DFT results

formula  space group  theory  formation energy of the most stable exchange antisite pair [eV]
HfZr2N4  Cmcm  DFT-r2SCAN  -0.26